Calculated properties

W3MoSe6S2 (P3m1) by HSE06 + SOC => undoped Seebeck coefficient with scattering by density of states (600 K) -424 μV/K, undoped Seebeck coefficient with scattering by density of states (900 K) -334 μV/K
monoclinic HgGa4P4Se (Cm) by HSE06 hybrid DFT => theoretical band gap 2.00 eV
hexagonal titanium silicide Ti2Si (P-62m) by r2SCAN, harmonic => lowest optical phonon at Γ (negative if imaginary) by r2SCAN 165 cm⁻¹, highest phonon at Γ without the LO shift by r2SCAN 468 cm⁻¹, lowest phonon among the waves that double the cell (negative if imaginary) by r2SCAN 118 cm⁻¹, most imaginary phonon (negative, or 0 if there is none) by r2SCAN 0 cm⁻¹, top of the phonon spectrum by r2SCAN 496 cm⁻¹, mean phonon frequency by r2SCAN 266 cm⁻¹
monoclinic C12H18N2O2 (P2_1/c) by r2SCAN+rVV10 => electrons per atom (filled shells, N 2p) 3.4, band centre from the valence band top (filled shells, N 2p) -4.96 eV